Calculated properties

Cs2NaCeCl6 (space group Fm-3m, No. 225) by r2SCAN+U -> highest NQR line (Cl) 2.03 MHz
V4CNS2 (space group P-3m1, No. 164) by r2SCAN meta-GGA -> highest NQR line (S) 2.41 MHz